DFT results

Compound	Space group	System	Functional	Remark	Surface energy [J/m²]
Ba2BiI (10-10) surface	No. 166	film thickness 13.1 Å	r²SCAN+D4+SOC	doubtful: it includes the strain energy of another functional's geometry	0.67